DFT results

MgZn4SSe4 [I-4m2] (+1% axial strain in the [001] direction) was studied in SevenNet-l3i5 (machine-learned potential), where its energy relative to the unstrained cell equals 0.295 meV/atom and its uniaxial stress, positive in tension equals 0.407 GPa.

Within DFT (r2SCAN), ZnIn2SnN4 (zinc indium tin nitride) [I-4] (shear strain of +4.5% between the [100] and [001] directions) is found to have an energy relative to the unstrained cell of 8.486 meV/atom and a shear stress of 4.154 GPa.

Within PET-OMAD-S (machine-learned potential), BiTeS [C2/m] ((001) plane strained biaxially by -2%) is found to have an energy relative to the unstrained cell of 4.292 meV/atom and a mean in-plane stress, positive in tension of -1.179 GPa.

Within DFT (PBEsol), fergusonite lutetium niobate [C2/c] ((001) plane strained biaxially by +2%) is found to have an energy relative to the unstrained cell of 5.791 meV/atom and a mean in-plane stress, positive in tension of 3.644 GPa.